Crystal	Symmetry	Case	Functional	Proportion of magnesium s states at the top of the valence band of a free-standing single layer [%]	B s contribution to the monolayer conduction band minimum [%]	B p-orbital character of the CBM in the freestanding monolayer [%]	F s contribution to the monolayer conduction band minimum [%]	F p-orbital character of the CBM in the freestanding monolayer [%]	H s contribution to the monolayer conduction band minimum [%]
B1 F3 H4 Mg2	R3̄, rhombohedral	orbitals: B F H Mg	r2SCAN+rVV10	0.0	3	2	18	1	1